Simulation summary

Crystal, Space group, Theory, Remark, Net magnetic moment [μB per atom]
Ni7P6O24, C2/m, r2SCAN+U, -, 0.00
Ti2NiTe5, P2_1/m, r2SCAN+rVV10, the magnetic order is undecided, 0.04